DFT results

SrLa7 (Immm) was studied in PET-OMAD-S (machine-learned potential) (remark: doubtful: it relaxed to a cell whose proportions differ from the given one's by over 8%), where its cell volume V equals 571.9 Å³ and its number of formula units Z equals 2.
Nb14WPt (Cmmm) was studied in DFT-r2SCAN, where its cell volume V equals 563.2 Å³, its number of atoms in the cell equals 32 and its volume per atom equals 17.60 Å³.
Within DFT-r2SCAN, CdSnS2 (P4/mmm) is found to have a cell volume V (Z = 1) of 88.99 Å³.
Within DFT-PBEsol, CdZn4Se5 (I-4m2) is found to have a cell volume V of 469.7 Å³, a number of atoms in the cell of 20 and a volume per atom of 23.49 Å³.
BaLa4Y4 (I4/mmm) was studied in DFT-PBEsol, where its cell volume V equals 613.2 Å³ and its number of atoms in the cell equals 18.
Sr5Cu12SnSi6Se24 (C2) was studied in r²SCANh, where its cell volume V (Z = 2) equals 2247 Å³ and its volume per atom equals 23.41 Å³.
chalcopyrite CuAlS2 (I-42d) was studied in DFT-HSE06, where its cell volume V (Z = 4) equals 298.8 Å³.
Within r²SCAN+U, BaY7Mo8F48 (R-3) is found to have a cell volume V (hexagonal axes, 192 atoms) of 3306 Å³.
Within BEEF-vdW, Ca2Pt2Cd (Immm) is found to have a cell volume V (Z = 2) of 234.3 Å³.
Within DFT-r2SCAN, Al2GaN3 (Immm) is found to have a cell volume V of 103.5 Å³ and a number of atoms in the cell of 12.
Within AM05, Mn3FeF8 (P2/m) is found to have a cell volume V (Z = 1) of 149.1 Å³.
ScYIr4 (F-43m) was studied in PET-MAD-S 1.6 (machine-learned potential), where its cell volume V equals 414.9 Å³ and its number of atoms in the cell equals 24.
Within DFT-r2SCAN, LaCu3Zn2 (Cmcm) is found to have a cell volume V (24 atoms) of 403.9 Å³ and a volume per atom of 16.83 Å³.
Within DFT-PBEsol, LaAuGa6 (P4/mmm) is found to have a cell volume V of 156.1 Å³ and a number of formula units Z of 1.
Within DFT-r2SCAN, AuNiF6 (P-3) is found to have a cell volume V (24 atoms) of 301.9 Å³ and a volume per atom of 12.58 Å³.
NbZr2O6 (I4/mmm) was studied in DFT-PBE, where its cell volume V (Z = 2) equals 198.1 Å³.
Within r²SCAN+rVV10, wurtzite InAs is found to have a cell volume V (Z = 2) of 112.5 Å³ and a volume per atom of 28.12 Å³.
chalcopyrite CuInSe2 (I-42d) was studied in DFT-r2SCAN, where its cell volume V (16 atoms) equals 393.0 Å³ and its volume per atom equals 24.56 Å³.
Nb2WGe2 (P4/mbm) was studied in HSEsol, where its cell volume V (10 atoms) equals 156.9 Å³ and its volume per atom equals 15.69 Å³.
MgCdTe2 (P-3m1) was studied in MACE-MPA-0 (machine-learned potential), where its cell volume V equals 334.5 Å³ and its number of atoms in the cell equals 12.
Within DFT-PBEsol, Na3PN2O6 (Imm2) is found to have a cell volume V of 339.4 Å³, a number of atoms in the cell of 24 and a volume per atom of 14.14 Å³.
Within PBE+D3(BJ), SnPtSe4 (C2/m) is found to have a cell volume V (12 atoms) of 275.0 Å³ and a volume per atom of 22.92 Å³.
Pd3V2Sb4 (P6_3/mmc) was studied in DFT-PBE, where its cell volume V equals 353.9 Å³, its number of atoms in the cell equals 18 and its volume per atom equals 19.66 Å³.
AgCuAl2S4 (I-42m) was studied in DFT-r2SCAN, where its cell volume V equals 315.2 Å³ and its number of formula units Z equals 2.
Within PET-MAD-S 1.6 (machine-learned potential), Ag3BiSe4 (P-43m) is found to have a cell volume V (8 atoms) of 228.0 Å³ and a volume per atom of 28.49 Å³.
Within DFT-r2SCAN, NaNbN2 (R-3m) is found to have a cell volume V (hexagonal axes, Z = 3) of 144.0 Å³.
AlIr2Sn2 (P-3m1) was studied in r²SCAN+SOC, where its cell volume V (5 atoms) equals 90.56 Å³.
Y4InGaN2 (P-6m2) was studied in BEEF-vdW, where its cell volume V equals 166.4 Å³ and its number of formula units Z equals 1.
Within DFT-PBEsol, rutile-type PdF2 is found to have a cell volume V of 80.16 Å³ and a number of formula units Z of 2.
LiLuF4 (I4_1/a) was studied in DFT-r2SCAN, where its cell volume V (24 atoms) equals 274.3 Å³.
Within EAM (force field), Pt12Co2Ni (I4/m) is found to have a cell volume V (Z = 2) of 424.4 Å³ and a volume per atom of 14.15 Å³.
Within DFT-r2SCAN, Fr2LiTlF6 (Fm-3m) is found to have a cell volume V of 708.0 Å³ and a number of atoms in the cell of 40.